Simulation summary

At the r²SCAN level, RuCu₂Al in P3̄m1, no. 164 (remark: doubtful) shows a ⟨vF⟩ of 3.225 10⁵ m/s. According to PBEsol+SOC, hcp lanthanum metal (-2.25% (101̄0) biaxial strain) (remark: doubtful) has a ⟨vF⟩ of 2.969 10⁵ m/s. At the GGA-PBE level, Au₃Pd in Pm3̄m, no. 221 (same cell size and shape as Au₃Cu) shows a ⟨vF⟩ of 9.850 10⁵ m/s. According to LAK, D022 vanadium trialuminide in I4/mmm, no. 139 (+1% (001) biaxial strain) has a ⟨vF⟩ of 2.271 10⁵ m/s. According to r²SCAN, L12 TiPd3 in Pm-3m (-1.6% uniaxial strain along [001]) has a ⟨vF⟩ of 2.718 10⁵ m/s, a ħω_p (directional average) of 2.692 eV, a free-carrier plasma energy in the ab plane of 2.729 eV, a c-axis Drude plasma frequency of 2.617 eV, a bulk resistivity × MFP, directional mean of 31.16 10⁻¹⁶ Ω m² and a product of resistivity and electron mean free path in the ab plane of 31.23 10⁻¹⁶ Ω m². According to GGA-PBEsol, TiCd in P4/nmm, no. 129 (remark: doubtful) has a ⟨vF⟩ of 3.740 10⁵ m/s. At the LAK level, hcp elemental magnesium in P6₃/mmc, no. 194 (at a pressure of 0.5 GPa) shows a ⟨vF⟩ of 10.49 10⁵ m/s. At the GGA-PBE level, MoAl2 in P6/mmm (remark: doubtful) shows a ⟨vF⟩ of 3.922 10⁵ m/s. At the WC level, nickeline (NiAs) in P63/mmc (at 10 GPa) (remark: doubtful) shows a ⟨vF⟩ of 5.815 10⁵ m/s. According to GGA-PBE, cubic rhenium(VI) oxide has a ⟨vF⟩ of 8.687 10⁵ m/s. According to r²SCAN, L10 PtCd (remark: doubtful) has a ⟨vF⟩ of 11.12 10⁵ m/s. According to WC, L12 ScPt3 in Pm-3m (remark: doubtful) has a ⟨vF⟩ of 3.966 10⁵ m/s. At the GGA-PBEsol level, delafossite PtCoO₂ (+4.5% (0001) biaxial strain, out-of-plane dimension fixed) (remark: doubtful) shows a ⟨vF⟩ of 6.092 10⁵ m/s, a c-axis Drude plasma frequency of 0.106 eV, a bulk resistivity × MFP, directional mean of 23.24 10⁻¹⁶ Ω m² and a c-axis resistivity scaling figure of merit (ρ0λ) of 27740 10⁻¹⁶ Ω m². According to GGA-PBEsol, HfAl2 in P6/mmm has a ⟨vF⟩ of 5.902 10⁵ m/s, a Hill-averaged shear modulus GH of 65.52 GPa, an E_Hill of 165.6 GPa, an elastic stiffness coefficient c11 of 186.7 GPa, an elastic stiffness coefficient c12 of 84.01 GPa and an elastic stiffness coefficient c13 of 76.44 GPa. At the BLYP level, In2NSb in R3m (on the lattice of In2NAs) (remark: doubtful) shows a ⟨vF⟩ of 4.674 10⁵ m/s. According to r²SCAN, elemental lead in I4₁/amd, no. 141 (remark: doubtful) has a ⟨vF⟩ of 12.20 10⁵ m/s. At the GGA-PBE level, Au2AgIn in P3m1 shows a ⟨vF⟩ of 10.39 10⁵ m/s. According to GGA-PBEsol, ordered Ti₀.₅Zr₀.₅N in P6̄m2, no. 187 (same cell size and shape as HfZrN₂) (remark: doubtful) has a ⟨vF⟩ of 3.842 10⁵ m/s. According to r²SCAN, NbCu in P63/mmc has a ⟨vF⟩ of 3.011 10⁵ m/s. According to GGA-PBEsol, rock-salt LaSb in Fm-3m (-2% biaxial strain in the (001) plane) has a ⟨vF⟩ of 4.914 10⁵ m/s, a ħω_p (directional average) of 1.757 eV, a free-carrier plasma energy in the ab plane of 1.772 eV, a c-axis Drude plasma frequency of 1.726 eV, a bulk resistivity × MFP, directional mean of 84.24 10⁻¹⁶ Ω m² and a product of resistivity and electron mean free path in the ab plane of 82.61 10⁻¹⁶ Ω m². According to GGA-PBEsol, tetragonal titanium(II) hydride (remark: doubtful) has a ⟨vF⟩ of 2.410 10⁵ m/s. At the GGA-PBEsol level, CoIrAl₂ in P4/mmm, no. 123 (remark: doubtful) shows a ⟨vF⟩ of 3.765 10⁵ m/s. According to GGA-PBE, TiCoCu₂ in P4mm, no. 99 has a ⟨vF⟩ of 2.709 10⁵ m/s. At the rSCAN level, LiPt in P6̄m2, no. 187 shows a ⟨vF⟩ of 9.313 10⁵ m/s. At the GGA-PBE level, barium monosilicide in Cmcm, no. 63 (remark: doubtful) shows a ⟨vF⟩ of 2.909 10⁵ m/s. At the WC level, AgAl₃ in P4/mmm, no. 123 (remark: doubtful) shows a ⟨vF⟩ of 9.454 10⁵ m/s. At the LDA level, Mg₂PdZn in P4/mmm, no. 123 ([110] axis strained uniaxially by -2%) (remark: doubtful) shows a ⟨vF⟩ of 9.125 10⁵ m/s and a strain energy per atom of 2.667 meV/atom. According to r²SCAN, CrB-type calcium monosilicide (at a pressure of 2 GPa) (remark: doubtful) has a ⟨vF⟩ of 3.568 10⁵ m/s. According to GGA-PBE, TiTaAl2 in P4/mmm (remark: doubtful) has a ⟨vF⟩ of 3.726 10⁵ m/s. According to GGA-PBE, CsCl-type PdCu ([110] axis strained uniaxially by +2%) has a ⟨vF⟩ of 3.932 10⁵ m/s, a ħω_p (directional average) of 5.637 eV, a bulk resistivity × MFP, directional mean of 10.64 10⁻¹⁶ Ω m², a strain energy per atom of 2.092 meV/atom and a uniaxial stress (+ tensile, − compressive) of 2.383 GPa. According to GGA-PBEsol, B2 AuZn in Pm-3m (remark: doubtful) has a ⟨vF⟩ of 16.05 10⁵ m/s. At the GGA-PBE level, Au2CuIn in P3m1 shows a ⟨vF⟩ of 9.720 10⁵ m/s.